| Crystal | Space group | Case | Theory | Lowest zone-centre optic mode frequency (negative when imaginary) [cm^-1] |
|---|---|---|---|---|
| ZrAuCu4 | F-43m | +0.8% biaxial strain in the (111) plane | r²SCAN | 102.0 |